Compound; Space group; System; Method; Result
Fe6AlGe; Cmmm; -; DFT-r2SCAN; "energy above hull 6 meV/atom; cohesive energy 4.56 eV/atom; states at Fermi level 0.40 per eV per atom; unenhanced Sommerfeld coefficient 7.44 mJ/(mol K²); density 7.43 g/cm³"
(110) MgRuGa surface; I4mm, no. 107; 6.7 Å slab; PBEsol+DMFT; electronic heat capacity coefficient γ 3.846 mJ/(mol K²)
chalcopyrite MgSiAs2; I-42d; -; r2SCAN, quasi-harmonic to first order, at constant pressure, with the electrons' part, if any; heat capacity at constant pressure at 300 K by r2SCAN 88.8 J/(mol K)
Sc6PdIn3; P2_1/m, no. 11; -; DFT-r2SCAN; "energy above hull 81 meV/atom; cohesive energy 4.05 eV/atom; states at Fermi level 0.74 per eV per atom; unenhanced Sommerfeld coefficient 17.3 mJ/(mol K²); density 5.42 g/cm³"